Y₂ZnAl (space group No. 123) | PET-OMat-S (machine-learned potential) | elastic constant C44 57.07 GPa | Poisson's ratio (Hill average) 0.263 | longitudinal speed of sound in a polycrystal 4.647 km/s | transverse speed of sound in a polycrystal 2.635 km/s | elastic Debye temperature 305.9 K
CoPO (space group No. 198) | PBEsol | elastic constant C44 83.37 GPa | Poisson's ratio (Hill average) 0.259 | longitudinal speed of sound in a polycrystal 7.723 km/s | transverse speed of sound in a polycrystal 4.408 km/s | elastic Debye temperature 672.4 K